Computed values

According to r2SCAN, AlMg$_6$Si (P4/mmm) has a volume per atom of 19.9 Å3/atom.

According to PBEsol, MnGe4Se5 (I4) (remark: not the ground state) has a volume per atom of 21.0 Å3/atom.

According to PET-OMAD-S (machine-learned potential), AsPRh (P2$_1$/c) has a volume per atom of 16.0 Å3/atom.

At the r2SCAN level, HfNb3B4 (Pmm2) shows a volume per atom of 11.8 Å3/atom.

At the PET-OMAD-S (machine-learned potential) level, K2SrPbI6 (Fm-3m) shows a volume per atom of 49.6 Å3/atom.

According to LDA, Ag3Cu2NiBi2 (R3m) has a volume per atom of 17.1 Å3/atom.

According to r2SCAN, Ga$_2$La$_3$Si (Pnma) has a volume per atom of 28.0 Å3/atom.

At the LDA level, TaW3Ir2 (Cmmm) shows a volume per atom of 15.3 Å3/atom.

At the r2SCAN level, LaFe5P3 (Cmcm) shows a volume per atom of 14.4 Å3/atom.

At the HSE06 level, O$_3$PbRu (Pnma) (at 4 GPa) (remark: doubtful: the cell isn't fully relaxed) shows a volume per atom of 12.0 Å3/atom.

According to PET-OMAD-S (machine-learned potential), ordered Mg$_{0.75}$Cd$_{0.25}$Se (Cm) has a volume per atom of 26.7 Å3/atom.

At the r2SCAN level, Hf6PtAu (Pm-3) shows a volume per atom of 19.8 Å3/atom.